Tc2MnB3 (Cmcm) was studied in r2SCAN, where its net moment per formula unit equals 0.00 μB. Li4Hg (I4/m) was studied in r2SCAN, where its magnetic moment equals 0.00 μB/formula unit. monoclinic NaAgAl2F8 (P21/m) was studied in HSE06, where its magnetic moment per formula unit equals 0.00 μB. Within r2SCAN+U, monoclinic ZnCrP2O7 (P21/c) (remark: the magnetic order is undecided) is found to have a total spin moment per formula unit of 0.00 μB. rhombohedral NiZnTi2O6 (R3) was studied in PW91 (remark: another spin order may be lower), where its magnetic moment per formula unit equals 2.0 μB. Within r2SCAN, tetragonal RbNaHgSnTe4 (I-4) is found to have a total magnetic moment per formula unit of 0.00 μB. monoclinic CsFeOSe (C2/m) was studied in r2SCAN, where its magnetic moment per formula unit equals 0.00 μB. LaGa2 (P6/mmm) was studied in r2SCAN, where its total spin moment equals 0.00 μB/formula unit. Within r2SCAN, trigonal CsScW2O8 (P-3m1) is found to have a magnetic moment of 0.00 μB per formula unit. Within B1WC, rhombohedral PbFeC2O6 (R-3m) (remark: another spin order may be lower) is found to have a magnetic moment of 4.0 μB per formula unit. Within r2SCAN+rVV10, CsBa3PbBi (Pmc21) is found to have a net magnetic moment of 0.00 μB/formula unit. Within r2SCAN, trigonal YMn2As2 (P-3m1) is found to have a magnetic moment per formula unit of 0.00 μB. Within r2SCAN+U, hexagonal Ba2CrOsO6 (P63mc) is found to have a total spin moment of 0.00 μB/formula unit. tetragonal V2Co5Ni (I4/mmm) was studied in BEEF-vdW (remark: doubtful; another spin order may be lower), where its total magnetization per formula unit equals 2.49 μ_B. Within r2SCAN, TcP2O7 (Pa-3) is found to have a total magnetization per formula unit of 0.00 μ_B. orthorhombic Ba2PdS2F2 (Cmcm) was studied in r2SCAN+rVV10, where its net magnetic moment equals 0.00 μB per formula unit.